| formula | space group | case | functional | remark | result |
|---|---|---|---|---|---|
| Y5ZrIr6 | Cmmm, #65 | - | r²SCAN | - | elastic constant (C44) 58.0 GPa; elastic constant (C55) 59.4 GPa; elastic constant (C66) 22.9 GPa |
| Mn3Cu2Be11 | Pm-3m, #221 | - | r²SCAN | - | shear modulus 75 GPa; Young's modulus 187 GPa |
| ordered Zr0.5Ti0.5O2 | P2/c, #13 | point defect N_O, 4g site at (0.26, 0.44, 0.99) | r2SCAN with HSE06 band edges | further charges may be stable | zero phonon line (electron capture at charge 0) 3.19 eV; relaxation energy (electron capture at charge 0) 1.11 eV; mean phonon energy (electron capture at charge 0) 60 meV; lower bound on the Huang Rhys factor (electron capture at charge 0) 18.6; classical barrier to nonradiative capture (electron capture at charge 0) 0.97 eV; emission peak if radiative (electron capture at charge 0) 2.08 eV |
| ZrTiPd | P4/nmm, #129 | (001) biaxial strain, ε = +1.6% | optPBE-vdW | - | theoretical band gap 0.0 eV |
| AlB2-type ThNi2(10-10)/tetragonal Zn3P2(100) interface | - | - | r2SCAN+rVV10 | this method failed a lab check: work of separation | work of separation 3.35 J/m² |
| (102) ordered Hg0.25Cd0.25Zn0.5S surface | I-42m, #121 | - | r²SCAN | - | surface ionization energy 6.2 eV |
| Sr3ScRhO6 | R-3c | - | HSE06 | - | theoretical band gap 4.2 eV |
| BaAuSn | P63/mmc | -0.75% biaxial strain in the (11-20) plane | PET-MAD-S 1.6 (machine-learned potential) | - | energy relative to the unstrained cell 0.706 meV/atom; mean in-plane stress, positive in tension -0.513 GPa |
| Mg2Pt5In | Pbam, #55 | - | r²SCAN | - | reflectance (450 nm) 62 %; reflectance (550 nm) 68 %; reflectance (633 nm) 69 %; reflectance (650 nm) 68 % |
| Hf3C2O | C2/m, #12 | - | r²SCAN | - | bulk modulus 233 GPa |
| MgGa2SnAs4 | I-42m, #121 | at T = 300 K | r2SCAN+rVV10 | - | median free path (heat carriers) 230 nm; median speed (heat carriers) 2.3 km/s; median lifetime (heat carriers) 99 ps |
| Sr2Hf3O8 | C2/m, #12 | external pressure of 4.5 GPa | r²SCAN | - | theoretical smallest direct gap 5.101 eV |
| Bi3B6O14 | P1, #1 | - | r²SCAN | - | elastic constant (C45) -4.0 GPa; elastic constant (C46) -3.4 GPa; elastic constant (C56) -5.1 GPa |
| Ba2Zn4InAl3 | P-4m2 | - | r²SCAN | - | interband ε2 (0.5 eV) 32; interband ε2 (0.75 eV) 25; interband ε2 (1 eV) 18; interband ε2 (1.25 eV) 21; interband ε2 (1.5 eV) 16; interband ε2 (2 eV) 19 |
| Sc2As | P4/nmm | - | r²SCAN | - | formation energy -1.1 eV per atom |
| Li3Fe(CO3)(PO4) | P21/m | - | r2SCAN+U shifted to the HSE06 gap | - | refractive index at long wavelengths 1.64; electronic permittivity 2.71; refractive index at 589 nm 1.66; birefringence at long wavelengths 0.082; birefringence at 589 nm 0.086; Abbe number 59 |
| LaNi4Al | Cmmm, #65 | - | SG4 | - | density of states within about 0.2 eV of the Fermi level 0.467 states/eV per atom |
| nickel germanide | C2/m, #12 | - | r²SCAN | - | electrons per atom (filled shells, Ni 3d) 8.9; band centre from the Fermi level (filled shells, Ni 3d) -2.46 eV; electrons per atom (filled shells, Ge 4s) 1.5; band centre from the Fermi level (filled shells, Ge 4s) -9.35 eV; electrons per atom (filled shells, Ge 4p) 2.8; band centre from the Fermi level (filled shells, Ge 4p) -4.39 eV |
| Y2C/ZnO(10-10) interface | - | - | r2SCAN with HSE06 band edges | this method failed its lab check | electron barrier -0.24 eV; hole barrier 2.74 eV |
| CaCu2Se2 | P-3m1, #164 | - | PBEsol | - | lowest optical phonon at the zone centre (negative if imaginary) 50.48 cm⁻¹ |
| Fr2NaAcF6 | Fm-3m, #225 | - | r²SCAN | - | distance to the next valence band 0.00 eV |
| tetragonal ZrSiSe(001)/monoclinic SrSiO3(11-1) interface | - | - | r2SCAN+rVV10 | - | shortest distance across 2.20 Å; interface dipole 0.52 eV |
| TiTaO4 | P21/c, #14 | - | r2SCAN+U and HSE06 | - | electronic permittivity 5.02; ionic permittivity 59.0; refractive index 2.24; birefringence 0.141; reflectance below the gap 0.147; electronic polarisability 9.38 Å³ per formula unit |
| Tl2NiI4Br2 | C2/m, #12 | - | HSE06 | - | sizes of the largest moments within atomic spheres (Ni) 1.57 μB |